Computed values

scandium digermanide (Cmcm), (001) surface plane, 9.4 Å thick film by DFT-PBEsol => average DOS within approximately ±0.2 eV of the Fermi level 0.472 states/eV per atom
CoPt2Al4 (R-3m), (0001) in-plane biaxial strain of +2.4%, no out-of-plane cell relaxation by DFT-PBEsol => softest optical mode frequency at q = 0 (negative if unstable) 70.98 1/cm
amorphous Ge31Ga11Se58 by r2SCAN+rVV10 (remark: a learned potential made the glass) => clamped-ion relative permittivity 8.28, ε_static 14.3
TaWMn3Si (P6_3mc) by DFT (r2SCAN) => maximum local magnetic moment 1.94 μB, spontaneous magnetization 0.00 T, abs(P(EF)) 0.00 %, energy of the lowest non-ferromagnetic order relative to the ferromagnetic state -28 meV per magnetic atom
BaAuAl2Si (I4mm) by DFT (r2SCAN) => intensity reflection coefficient at 450 nm 53 %, intensity reflection coefficient at 550 nm 54 %, intensity reflection coefficient at 633 nm 48 %, intensity reflection coefficient at 650 nm 46 %
Tl2SrMnCl6 (R-3) by r2SCAN+U+rVV10 => density of states effective mass for electrons 0.92 mₑ, 300 K effective density of conduction-band states NC 2.2e+19 cm^-3, energy offset of the next same-spin conduction band 0.27 eV, mh 31 mₑ, hole DOS effective mass 20 mₑ, 300 K effective density of valence-band states NV 2.3e+21 cm^-3
CsCuPuSe3 (Cmcm) by r2SCAN+rVV10 => electron occupation of the 5p subshell per cesium atom 6.0, normalized first moment of the occupied Cs 5p projected density of states about the VBM -8.38 eV, electron occupation of the 3d subshell per copper atom 9.7, normalized first moment of the occupied Cu 3d projected density of states about the VBM -2.04 eV, electron occupation of the 6d subshell per plutonium atom 2.5, electron occupation of the 5f subshell per plutonium atom 5.1
MnSnSe4 (P2/m), two-up, two-down spin sequence by hybrid DFT (HSE06) => magnetic moment per atom 0.00 μB per atom
Mo3Rh5 (Amm2), neutral missing Rh atom (VRh) (site 2 of 3), 32 atoms per supercell by DFT-PBEsol => average DOS within approximately ±0.4 eV of the Fermi level 0.827 states/eV per atom
Ca2LaNi8Pt (R-3m) by DFT (r2SCAN) => spontaneous magnetization 0.15 T, spin polarization at the Fermi level -43 %
BaBOF3 (P2_1/c), electrons as charge carriers by r2SCAN+SOC => highest power factor normalised by the relaxation time at 300 K with a Seebeck coefficient of magnitude no less than 100 microvolts per K 3.1 ×10¹⁰ W/(m K² s)
MgZnTe2 (I-42d), holes by HSE06+SOC => Seebeck coefficient S at T = 300 K and doping concentration 1e+18 cm⁻³ 496 μV K⁻¹, Seebeck coefficient S at T = 300 K and doping concentration 1e+19 cm⁻³ 301 μV K⁻¹, Seebeck coefficient S at T = 300 K and doping concentration 1e+20 cm⁻³ 127 μV K⁻¹, Seebeck coefficient S at T = 300 K and doping concentration 1e+21 cm⁻³ 36 μV K⁻¹